Crystal	Symmetry	System	Method	Result
LaGaSe2	Pm	at 300 K	r2SCAN+rVV10	lattice thermal conductivity (a) 3.5 W/(m K); lattice thermal conductivity (b) 3.4 W/(m K); lattice thermal conductivity (c) 4.0 W/(m K)
layered Li₂MnO₃	-	300 K	r2SCAN+U	lattice thermal conductivity 9.9 W/(m K); isotopically pure lattice thermal conductivity 10 W/(m K); lattice thermal conductivity in 100 nm grains 7.2 W/(m K); lattice thermal diffusivity 2.7 mm²/s; isochoric heat capacity 3.61 MJ/(m³ K); heat capacity weighted anharmonic linewidth percent of frequency 2.4
Ca₃Mo₂O₇	Cc	600 K	r2SCAN+U	lattice thermal conductivity (a) 2.6 W/(m K); lattice thermal conductivity (b) 2.9 W/(m K); lattice thermal conductivity (c) 3.1 W/(m K)
SrAl2Te4	I422	at 600 K	r2SCAN+rVV10	lattice thermal conductivity (a) 0.54 W/(m K); lattice thermal conductivity (b) 0.54 W/(m K); lattice thermal conductivity (c) 1.4 W/(m K)
Na₂AgF₄	P2₁/c	300 K	r²SCAN	lattice thermal conductivity (a) 2.9 W/(m K); lattice thermal conductivity (b) 1.9 W/(m K); lattice thermal conductivity (c) 2.6 W/(m K)
Mg3Hf2ZrN6	C2/m	at 600 K	r²SCAN	lattice thermal conductivity (a) 6.7 W/(m K); lattice thermal conductivity (b) 6.3 W/(m K); lattice thermal conductivity (c) 4.6 W/(m K)
CaLaFeTaO₆	Pc	300 K	r2SCAN+U	lattice thermal conductivity 2.9 W/(m K); isotopically pure lattice thermal conductivity 2.9 W/(m K); lattice thermal conductivity in 100 nm grains 2.2 W/(m K); lattice thermal diffusivity 1.1 mm²/s; isochoric heat capacity 2.66 MJ/(m³ K); heat capacity weighted anharmonic linewidth percent of frequency 3.0
ZnIn₂Se₃S	P1	300 K	r2SCAN+rVV10	lattice thermal conductivity 5.3 W/(m K); isotopically pure lattice thermal conductivity 5.4 W/(m K); lattice thermal conductivity in 100 nm grains 2.9 W/(m K); lattice thermal diffusivity 3.6 mm²/s; isochoric heat capacity 1.50 MJ/(m³ K); heat capacity weighted anharmonic linewidth percent of frequency 1.2
BaY2Si3O10	P21/m	at 300 K	r²SCAN	lattice thermal conductivity (a) 3.2 W/(m K); lattice thermal conductivity (b) 2.6 W/(m K); lattice thermal conductivity (c) 3.7 W/(m K)
Rb₂Ni(H₂P₂O₇)₂·2H₂O	P1̄	300 K	r2SCAN+U	lattice thermal conductivity (b) 1.0 W/(m K)
SrAl₂As₂O₇	R32	300 K	r²SCAN	lattice thermal conductivity (a) 4.9 W/(m K); lattice thermal conductivity (b) 4.9 W/(m K); lattice thermal conductivity (c) 3.5 W/(m K)
MgCrF₆	R3̄	300 K	r2SCAN+U	lattice thermal conductivity (a) 5.8 W/(m K); lattice thermal conductivity (b) 5.8 W/(m K); lattice thermal conductivity (c) 7.9 W/(m K)
Zn3BeS4	R3m	at 600 K	r²SCAN	lattice thermal conductivity (a) 8.2 W/(m K); lattice thermal conductivity (b) 8.2 W/(m K); lattice thermal conductivity (c) 7.3 W/(m K)
La2Si3O9	P63/m	at 300 K	r²SCAN	lattice thermal conductivity (a) 3.1 W/(m K); lattice thermal conductivity (b) 3.1 W/(m K); lattice thermal conductivity (c) 2.9 W/(m K)
TaVO4	C2/m	at 300 K	r2SCAN+U	lattice thermal conductivity 15 W/(m K); isotopically pure lattice thermal conductivity 15 W/(m K); lattice thermal conductivity in 100 nm grains 8.1 W/(m K); lattice thermal diffusivity 6.0 mm²/s; isochoric heat capacity 2.41 MJ/(m³ K); heat capacity weighted anharmonic linewidth percent of frequency 1.3
Sr6Ni5O15	R32	at 300 K	r2SCAN+U	lattice thermal conductivity (a) 1.8 W/(m K); lattice thermal conductivity (b) 1.8 W/(m K); lattice thermal conductivity (c) 3.1 W/(m K)
SrBi2O6	P-31m	at 600 K	r²SCAN	lattice thermal conductivity (a) 3.5 W/(m K); lattice thermal conductivity (b) 3.5 W/(m K); lattice thermal conductivity (c) 1.8 W/(m K)
Al₄GeO₈	C2/m	600 K	r²SCAN	lattice thermal conductivity 12 W/(m K); isotopically pure lattice thermal conductivity 12 W/(m K); lattice thermal conductivity in 100 nm grains 9.1 W/(m K); lattice thermal diffusivity 3.3 mm²/s; isochoric heat capacity 3.69 MJ/(m³ K); heat capacity weighted anharmonic linewidth percent of frequency 2.0
TaVO₅	P4/n	600 K	r²SCAN	lattice thermal conductivity (a) 3.1 W/(m K); lattice thermal conductivity (b) 3.1 W/(m K); lattice thermal conductivity (c) 2.6 W/(m K)
CaVF₄	C2/c	300 K	r2SCAN+U	lattice thermal conductivity 2.9 W/(m K); isotopically pure lattice thermal conductivity 2.9 W/(m K); lattice thermal conductivity in 100 nm grains 2.5 W/(m K); lattice thermal diffusivity 1.0 mm²/s; isochoric heat capacity 2.80 MJ/(m³ K); heat capacity weighted anharmonic linewidth percent of frequency 4.5
CaGeSe₂	Pmn2₁	300 K	r2SCAN+rVV10	lattice thermal conductivity 1.6 W/(m K); isotopically pure lattice thermal conductivity 1.6 W/(m K); lattice thermal conductivity in 100 nm grains 1.4 W/(m K); lattice thermal diffusivity 0.98 mm²/s; isochoric heat capacity 1.62 MJ/(m³ K); heat capacity weighted anharmonic linewidth percent of frequency 7.2
TlDySe₂	R3̄m	600 K	r2SCAN+rVV10	lattice thermal conductivity 0.74 W/(m K); isotopically pure lattice thermal conductivity 0.74 W/(m K); lattice thermal conductivity in 100 nm grains 0.63 W/(m K); lattice thermal diffusivity 0.51 mm²/s; isochoric heat capacity 1.45 MJ/(m³ K); heat capacity weighted anharmonic linewidth percent of frequency 6.8
K₃B₆O₁₀Cl	R3m	600 K	r²SCAN	lattice thermal conductivity 1.3 W/(m K); isotopically pure lattice thermal conductivity 1.4 W/(m K); lattice thermal conductivity in 100 nm grains 1.3 W/(m K); lattice thermal diffusivity 0.51 mm²/s; isochoric heat capacity 2.60 MJ/(m³ K)
Sr₅Si₂P₆	Pbam	300 K	r2SCAN+rVV10	lattice thermal conductivity (a) 2.4 W/(m K); lattice thermal conductivity (b) 2.2 W/(m K); lattice thermal conductivity (c) 5.4 W/(m K)